DFT results

Ba5 Bi2 O1 Te1 (P4/mmm) by DFT-r2SCAN -> unit cell volume (9 atoms) 355.9 Å³, volume per atom 39.54 Å³